Calculated properties

crystal	space group	theory	ratio of electrical conductivity to relaxation time at 900 K without doping [×10¹⁸ per Ω m s]
rhombohedral RbPt2Se3	R-3m	HSE06 with spin–orbit coupling	0.0011